1. Ni4SiGe3 [R3]: PET-OMat-S (machine-learned potential) cell volume V (hexagonal axes, 24 atoms) 306.1 Å³, volume per atom 12.75 Å³
2. PtCu4 [I4/m]: EAM (force field) cell volume V 117.3 Å³, number of formula units Z 2
3. Li3InSc8Ni4 [I4/mmm]: PBEsol cell volume V 588.2 Å³, number of formula units Z 2
4. lead lutetium tantalate (Pb2LuTaO6) [Pnma]: r2SCAN+rVV10 cell volume V (40 atoms) 575.6 Å³
5. wolframite indium orthotantalate: SevenNet-0 (machine-learned potential) cell volume V 150.4 Å³, number of formula units Z 2, volume per atom 12.53 Å³
6. ZnPb3O4 [P4mm]: MACE-MPA-0+D3(BJ) (machine-learned potential) cell volume V 147.0 Å³, number of formula units Z 1
7. RbZnSb [P-6m2]: LDA cell volume V (3 atoms) 92.91 Å³
8. Ca3WO6 [P21/c]: HSEsol cell volume V (20 atoms) 250.6 Å³
9. PtZnAg2 [P-6m2]: PBEsol cell volume V (Z = 1) 61.48 Å³, volume per atom 15.37 Å³
10. YScSi [I4/mmm]: PBEsol cell volume V 265.1 Å³, number of formula units Z 4
11. dicobalt triselenide (Co2Se3) [P-31c]: r2SCAN cell volume V 346.0 Å³, number of atoms in the cell 20
12. Ti3O5(OH)2 [C2/m]: vdW-DF3-opt2 cell volume V (Z = 4) 554.9 Å³, volume per atom 11.56 Å³